DFT results

Within HSE06, the (0 1 0) orthorhombic Cd₃Se₂Te surface (Fdd2) (slab thickness = 19.8 Å) is found to have a computed direct gap E_g,dir of 1.754 eV.
Within HSE06, the (101̄1) rhombohedral SnInBr₃ surface (R3̄) (slab thickness = 12.8 Å) is found to have a computed direct gap E_g,dir of 2.548 eV.